1. AcGaO (Cmcm): r²SCAN+rVV10 minimum plasma frequency over polarization directions 0.51 eV, flat-surface solar absorptance 55 %, −Re(ε)/Im(ε) at a wavelength of 1064 nm 1.85, reflectance at 1064 nm 67 %, T_vis (daylight, 10 nm thick film) 49 %, reflectance difference between polarizations at 1064 nm 67 points